formula, space group, system, functional, mean isomer shift against InSb [mm/s]
Sb₄O₆I, No. 12, 121Sb nuclear gamma resonance (NGR) spectrum, r²SCAN+rVV10, -2.84
Sr2Mg2Sb3, C2/m, 121Sb Mössbauer spectrum, r²SCAN+rVV10, 1.20
Ba3PdSb2, Pnma, 121Sb Mössbauer spectrum, r²SCAN+rVV10, 1.20
LaSb₃S₆, No. 11, 121Sb nuclear gamma resonance (NGR) spectrum, r²SCAN+rVV10, -6.00
Co₂LaSb₂, No. 129, 121Sb nuclear gamma resonance (NGR) spectrum, r2SCAN, 1.83
Y2Sb2O, C2/m, 121Sb Mössbauer spectrum, r²SCAN+rVV10, -0.04
In₄Sb₃Se, No. 121, 121Sb nuclear gamma resonance (NGR) spectrum, r²SCAN+rVV10, -0.12
GaSb₃P₆O₂₄, No. 146, 121Sb nuclear gamma resonance (NGR) spectrum, r2SCAN, 9.85
CmSb₃S₆, No. 11, 121Sb nuclear gamma resonance (NGR) spectrum, r²SCAN+rVV10, -5.84